We ran AM05 on monoclinic sodium hydroxide (remark: doubtful) and found that its cell volume (6 atoms) is 64.97 Å³. We ran vdW-DF-cx on indium arsenate [I4₁/amd] and found that its conventional cell volume (24 atoms) is 302.5 Å³ and its volume per atom is 12.60 Å³.